With r²SCAN, we obtain for rhombohedral LiDySe<sub>2</sub> in R-3m, rhombohedral (remark: 4f moments left out) a net magnetic moment of 0.00 μB per formula unit. Calculations on In2(CN2)3 in P63/mcm with r²SCAN+rVV10 yield a total magnetic moment per formula unit of 0.00 μB. Calculations on AlBi2Ca3La3 in P-62m, hexagonal with r²SCAN yield a total magnetic moment of 3.80 μB per formula unit. With r²SCAN+U, we obtain for Cu2Co3O4 in P1 a total magnetic moment of 0.00 μB/formula unit. With N12, we obtain for monoclinic VSi<sub>2</sub>I<sub>6</sub> in C2/m, monoclinic (remark: another spin order may be lower) a net magnetic moment of 3.00 μB/formula unit. Calculations on rhombohedral AlSn<sub>2</sub>NbO<sub>6</sub> in R3, rhombohedral with r²SCANh yield a magnetic moment of 0.00 μB per formula unit. Calculations on orthorhombic NiFe in Pmma, orthorhombic with GGA-PBEsol yield a total spin moment of 3.14 μB per formula unit. Calculations on rhombohedral CsGd(SO<sub>4</sub>)<sub>2</sub> (caesium gadolinium sulfate) in R32, rhombohedral with r²SCAN yield a total spin moment of 7.00 μB per formula unit. Calculations on triclinic Na<sub>2</sub>Cu<sub>3</sub>(SeO<sub>3</sub>)<sub>4</sub> in P-1, triclinic with r²SCAN+U (remark: the magnetic order is undecided) yield a total magnetic moment per formula unit of 1.00 μB. With r²SCAN, we obtain for tetragonal MnCu<sub>4</sub>ZnAlGa in P4/mmm, tetragonal (remark: another spin order may be lower) a magnetic moment of 3.67 μB per formula unit. With vdW-DF-C09, we obtain for hexagonal ScCo<sub>5</sub> in P6/mmm, hexagonal a net moment per formula unit of 6.42 μB. Calculations on orthorhombic Ba<sub>2</sub>Np<sub>2</sub>O<sub>7</sub> in Imma, orthorhombic with r²SCAN+U yield a total magnetic moment of 4.00 μB per formula unit.